Computed values

| compound | space group | method | remark | result |
|---|---|---|---|---|
| CHf2N | P-6m2, hexagonal | DFT (LDA) | - | unit cell volume (Z = 2) 92.79 Å³ |
| A15 GeNb3 | - | BLYP | - | volume of the conventional unit cell (Z = 2) 143.7 Å³ |
| GeScZn2 | P4/mmm, tetragonal | DFT-HSE06 | - | cell volume (Z = 1) 66.71 Å³ |
| HfPdRh2 | P4/mmm, tetragonal | DFT-r2SCAN | - | volume of the unit cell (4 atoms) 60.97 Å³; volume per atom 15.24 Å³ |
| GeNi2Pd2Si3 | Pm, monoclinic | DFT-PBE | - | volume of the unit cell 112.5 Å³; number of formula units Z 1 |
| Au2MgSc | Fm-3m, cubic | DFT-r2SCAN | - | cell volume V (Z = 4) 293.9 Å³ |
| Ni3Si | Pm-3m | DFT-r2SCAN | - | volume of the conventional unit cell (Z = 1) 41.52 Å³ |
| Ba2HfS6Sn | Pmn21, orthorhombic | DFT-PBEsol | - | cell volume (Z = 2) 495.8 Å³ |
| Be4Ge5Sb6Te | F-43m | DFT-r2SCAN | - | unit-cell volume 1582 Å³; number of formula units Z 4 |
| Al2GaInO6 | Cm, monoclinic | PET-MAD-S 1.6 (machine-learned potential) | - | cell volume V 206.4 Å³; number of formula units Z 2 |
| TiAl3-type Pd3V | - | CHGNet 0.3.0 (machine-learned potential) | not the ground state | unit-cell volume (8 atoms) 118.4 Å³; volume per atom 14.80 Å³ |
| V4AgAlC2 | P-6m2 | PET-OMat-S (machine-learned potential) | - | conventional cell volume (Z = 1) 99.02 Å³; volume per atom 12.38 Å³ |
| Sr2Zn4GeSi3 | P-4m2 | PET-MAD-S 1.6 (machine-learned potential) | - | unit-cell volume (10 atoms) 193.2 Å³ |
| Co2Fe2Mn | Immm, orthorhombic | MEAM (force field) | - | unit-cell volume 115.8 Å³; number of formula units Z 2; volume per atom 11.58 Å³ |
| Co6Ir6MoTa2W | Imm2, orthorhombic | DFT-PBEsol | - | cell volume (32 atoms) 418.9 Å³ |
| Cr3MnN4 | P-6m2, hexagonal | DFT-PBE | - | unit cell volume (8 atoms) 64.32 Å³ |
| AcHg2In | Fm-3m, cubic | DFT-r2SCAN | - | volume of the conventional unit cell 444.3 Å³; number of atoms in the cell 16; volume per atom 27.77 Å³ |
| BaPt2Zn2 | I4/mmm | DFT-PBEsol | - | cell volume V (10 atoms) 203.3 Å³ |
| F23Mn12 | P1, triclinic | r2SCAN+U+rVV10 | - | cell volume (35 atoms) 450.4 Å³ |
| H2V2O5 | C2/m | DFT-PBEsol | - | cell volume V 163.6 Å³; number of atoms in the cell 18 |
| CaO6SrTi2 | I4mm, tetragonal | DFT-PBE | - | cell volume V 245.5 Å³; number of atoms in the cell 20 |
| Hf3Si5Ti2Zr2 | C2, monoclinic | PET-OMat-S (machine-learned potential) | - | unit cell volume (Z = 2) 424.1 Å³ |
| Sr2Nb5O9 | P4/mmm | DFT-r2SCAN | - | unit-cell volume (Z = 1) 207.4 Å³; volume per atom 12.96 Å³ |
| CsS2Tm | R-3m, rhombohedral | DFT-PBEsol | - | cell volume V (hexagonal axes, 12 atoms) 331.1 Å³ |